DFT results

r2SCAN predicts that Ti2V2Pd (space group I4/mmm) has a shortest V–V bond length of 2.56 Å, a minimum titanium–vanadium bond distance d_min of 2.68 Å and a minimum titanium–palladium bond distance d_min of 2.74 Å.